DFT results

Te₂SeSO₈ (Cm, monoclinic) by SevenNet-0 (machine-learned potential) => unit cell volume (24 atoms) 396.2 Å³, volume per atom 16.51 Å³
OsGd₂O₇ (Pmma, orthorhombic) by DFT (r2SCAN) => unit cell volume 323.4 Å³, number of formula units Z 2
SnCd₂O₄ (Fddd, orthorhombic) by SG4 => unit cell volume 810.7 Å³, number of atoms in the cell 56, volume per atom 14.48 Å³
Ni₂FePt (Pmmm, orthorhombic) by DFT (PBEsol) (remark: not the ground state) => unit cell volume 47.44 Å³, number of atoms in the cell 4, volume per atom 11.86 Å³
Al₃Ga₂InP₆ (Cm, monoclinic) by GFN1-xTB (tight binding) => unit cell volume 537.5 Å³, number of atoms in the cell 24, volume per atom 22.39 Å³
WSnO₅ (Amm2, orthorhombic) by DFT (LDA) => unit cell volume (Z = 2) 194.7 Å³
YCu2P2Te2O4 (I4/mmm) by rev-vdW-DF2 => unit cell volume 345.3 Å³, number of atoms in the cell 22
In₃NAs₂ (Imm2, orthorhombic) by DFT (r2SCAN) => unit cell volume 281.1 Å³, number of atoms in the cell 12